First-principles data

* CuC6F5 [Cmcm]: rev-vdW-DF2 volume 12.1 A^3/atom